Crystal & Space group & Theory & Result \\
\hline
tetragonal RbCs$_4$I$_5$ & I4/mmm, No. 139 & r²SCAN+rVV10 & rubidium electric field gradient (V$_{zz}$) -0.91 ×10²¹ V/m²; asymmetry parameter of the electric field gradient at Rb 0.00; absolute value of eQV_zz/h at the rubidium nucleus 2.93 MHz; highest-frequency Rb NQR line 1.46 MHz \\
cubic Ni$_4$TiHf & F$\bar{4}$3m, No. 216 & r²SCAN & hafnium electric field gradient (V$_{zz}$) 0.00 ×10²¹ V/m²; titanium electric field gradient (V$_{zz}$) 0.00 ×10²¹ V/m²; nickel electric field gradient (V$_{zz}$) -2.25 ×10²¹ V/m²; asymmetry parameter of the electric field gradient at Ni 0.00; absolute value of eQV_zz/h at the nickel nucleus 8.80 MHz; highest-frequency Ni NQR line 4.40 MHz \\
monoclinic Ca$_4$FeAl$_5$Si$_6$O$_{26}$H$_2$ & Pm, No. 6 & r²SCAN+U & iron electric field gradient (V$_{zz}$) -9.90 ×10²¹ V/m²; asymmetry parameter of the electric field gradient at Fe 0.36 \\
Sr2MgZn5 & Cmcm & r²SCAN & magnesium electric field gradient (V$_{zz}$) 1.66 ×10²¹ V/m²; asymmetry parameter of the electric field gradient at Mg 0.53; absolute value of eQV_zz/h at the magnesium nucleus 7.99 MHz; highest-frequency Mg NQR line 2.28 MHz \\
HgCo(SeCN)4 & I-4 & r²SCAN & cobalt electric field gradient (V$_{zz}$) 0.29 ×10²¹ V/m²; asymmetry parameter of the electric field gradient at Co 0.00; absolute value of eQV_zz/h at the cobalt nucleus 2.93 MHz; highest-frequency Co NQR line 0.628 MHz; asymmetry parameter of the electric field gradient at C 0.00 \\
tetragonal Mn$_2$SrAsP & I4mm, No. 107 & r²SCAN & phosphorus electric field gradient (V$_{zz}$) -0.85 ×10²¹ V/m²; asymmetry parameter of the electric field gradient at P 0.00 \\
monoclinic Y$_5$As$_2$O$_{10}$Cl & C2/m, No. 12 & r²SCAN & arsenic electric field gradient (V$_{zz}$) -25.3 ×10²¹ V/m²; asymmetry parameter of the electric field gradient at As 0.18; absolute value of eQV_zz/h at the arsenic nucleus 190 MHz; highest-frequency As NQR line 95.6 MHz; chlorine electric field gradient (V$_{zz}$) 4.37 ×10²¹ V/m²; asymmetry parameter of the electric field gradient at Cl 0.56 \\
monoclinic Na$_2$PSe$_2$S & C2/m, No. 12 & r²SCAN+rVV10 & phosphorus electric field gradient (V$_{zz}$) -0.49 ×10²¹ V/m²; asymmetry parameter of the electric field gradient at P 0.78; selenium electric field gradient (V$_{zz}$) 47.7 ×10²¹ V/m²; asymmetry parameter of the electric field gradient at Se 0.16; sulfur electric field gradient (V$_{zz}$) 19.6 ×10²¹ V/m²; asymmetry parameter of the electric field gradient at S 0.15 \\
tetragonal Pt$_9$PdTa$_2$ & P4/mmm, No. 123 & r²SCAN & tantalum electric field gradient (V$_{zz}$) -2.13 ×10²¹ V/m²; asymmetry parameter of the electric field gradient at Ta 0.00; absolute value of eQV_zz/h at the tantalum nucleus 163 MHz; highest-frequency Ta NQR line 35.0 MHz; palladium electric field gradient (V$_{zz}$) -2.72 ×10²¹ V/m²; asymmetry parameter of the electric field gradient at Pd 0.00 \\
triclinic BiLa$_3$N & P$\bar{1}$, No. 2 & r²SCAN+rVV10 & bismuth electric field gradient (V$_{zz}$) -14.3 ×10²¹ V/m²; asymmetry parameter of the electric field gradient at Bi 0.49; absolute value of eQV_zz/h at the bismuth nucleus 146 MHz; highest-frequency Bi NQR line 23.8 MHz \\
orthorhombic RhCaTlF$_6$ & Imma, No. 74 & r²SCAN & thallium electric field gradient (V$_{zz}$) -14.6 ×10²¹ V/m²; asymmetry parameter of the electric field gradient at Tl 0.20; calcium electric field gradient (V$_{zz}$) -3.21 ×10²¹ V/m²; asymmetry parameter of the electric field gradient at Ca 0.33; absolute value of eQV_zz/h at the calcium nucleus 3.16 MHz; highest-frequency Ca NQR line 0.670 MHz \\
Ba3TeO6 & R-3 & r²SCAN & tellurium electric field gradient (V$_{zz}$) -0.24 ×10²¹ V/m²; asymmetry parameter of the electric field gradient at Te 0.00; oxygen electric field gradient (V$_{zz}$) 9.63 ×10²¹ V/m²; asymmetry parameter of the electric field gradient at O 0.18; absolute value of eQV_zz/h at the oxygen nucleus 5.96 MHz; highest-frequency O NQR line 1.78 MHz \\
tetragonal PdW$_2$Ta$_3$ & P4/mmm, No. 123 & r²SCAN & tungsten electric field gradient (V$_{zz}$) 6.16 ×10²¹ V/m²; asymmetry parameter of the electric field gradient at W 0.00; palladium electric field gradient (V$_{zz}$) -6.04 ×10²¹ V/m²; asymmetry parameter of the electric field gradient at Pd 0.00; absolute value of eQV_zz/h at the palladium nucleus 96.5 MHz; highest-frequency Pd NQR line 28.9 MHz \\
Cu3O2F2 & P21/c & r²SCAN+U & oxygen electric field gradient (V$_{zz}$) -2.48 ×10²¹ V/m²; asymmetry parameter of the electric field gradient at O 0.44; absolute value of eQV_zz/h at the oxygen nucleus 1.53 MHz; highest-frequency O NQR line 0.444 MHz; fluorine electric field gradient (V$_{zz}$) 5.26 ×10²¹ V/m²; asymmetry parameter of the electric field gradient at F 0.88 \\
PrPtAl & Pnma & r²SCAN & aluminum electric field gradient (V$_{zz}$) -1.02 ×10²¹ V/m²; asymmetry parameter of the electric field gradient at Al 0.06; absolute value of eQV_zz/h at the aluminum nucleus 3.61 MHz; highest-frequency Al NQR line 1.08 MHz \\
lead feldspar (Al$_2$PbSi$_2$O$_8$) & C2/c, No. 15 & r²SCAN & lead electric field gradient (V$_{zz}$) -11.6 ×10²¹ V/m²; asymmetry parameter of the electric field gradient at Pb 0.79 \\